Computed values

At the PET-OMAD-S+D3(BJ) (machine-learned potential) level, gallium nitride shows a cell volume (4 atoms) of 44.75 Å³.
According to rVV10, W$_{3}$Si$_{4}$ (I4/mmm) has a conventional cell volume of 199.0 Å³ and a number of atoms in the cell of 14.
At the GGA-PBEsol level, ytterbium nickel borocarbide (I4/mmm) shows a conventional cell volume (Z = 2) of 124.4 Å³ and a volume per atom of 10.37 Å³.
At the r²SCAN level, VFe$_{2}$CoO$_{6}$ (R3) shows a volume of the unit cell (hexagonal axes, Z = 3) of 296.7 Å³ and a volume per atom of 9.890 Å³.